Compound	Symmetry	Method	Result
InTaO3	R-3, no. 148	r2SCAN+rVV10	total magnetic moment 0.00 μB/formula unit
RaMg2As2	P-3m1, no. 164	r2SCAN	magnetic moment 0.00 μB per formula unit